According to a calculation of effective masses (r2SCAN on HSE06's structure, without spin-orbit coupling), Ra2CdWO6 (space group Fm-3m) has an average effective mass of holes with the r²SCAN functional of 1.00 m_0, an electron density-of-states effective mass of 3.67 m_0, an electron effective mass in the lightest direction of 1.79 m_0, a maximum directional electron effective mass of 1.79 m_0, a CB to CB+1 separation ΔE at the CBM k-point of 0.87 eV and a DOS effective mass m_d* for holes of 8.63 m_0. At the a calculation of effective masses (r2SCAN on HSE06's structure, without spin-orbit coupling) level, GaZn2LiO4 (space group Pmn2_1) shows an average effective mass of holes with the r²SCAN functional of 2.23 m_0, an electron density-of-states effective mass of 0.31 m_0, an electron effective mass in the lightest direction of 0.31 m_0, a maximum directional electron effective mass of 0.32 m_0, a CB to CB+1 separation ΔE at the CBM k-point of 4.08 eV and a DOS effective mass m_d* for holes of 2.64 m_0. At the a calculation of effective masses (r2SCAN on HSE06's structure, without spin-orbit coupling) level, tetragonal double perovskite WCaSr2O6 shows an average effective mass of holes with the r²SCAN functional of 4.83 m_0, an electron density-of-states effective mass of 2.08 m_0, an electron effective mass in the lightest direction of 0.68 m_0, a maximum directional electron effective mass of 1.38 m_0, a CB to CB+1 separation ΔE at the CBM k-point of 1.05 eV and a DOS effective mass m_d* for holes of 15.91 m_0. According to a calculation of effective masses (r2SCAN on HSE06's structure, without spin-orbit coupling), TiSrBaO4 (space group I4mm) has an average effective mass of holes with the r²SCAN functional of 2.06 m_0, an electron density-of-states effective mass of 2.00 m_0, an electron effective mass in the lightest direction of 0.47 m_0, a CB to CB+1 separation ΔE at the CBM k-point of 0.93 eV, a DOS effective mass m_d* for holes of 6.40 m_0 and a hole effective mass in the lightest direction of 1.51 m_0.